Computed values

KCoZrS3 [Cmcm] | r2SCAN shifted to the HSE06 gap | calculated onset above band gap: 0.33 eV | onset of direct absorption at 10 per μm: 1.71 eV | direct absorption at 589 nm: 14 per μm | efficiency of an ideal solar cell 0.5 μm thick by direct absorption: 23.6 %